DFT results

Ge2NiY(010) [Cmcm], Ge termination above Y by r²SCAN => surface energy 1.50 J/m2
AgPdSc [Cmcm], under +3% shear between [010] and [100] by HSE12s => density of states within about 0.2 eV of the Fermi level 0.358 states/eV per atom, energy relative to the unstrained cell 2.592 meV/atom, shear stress 1.607 GPa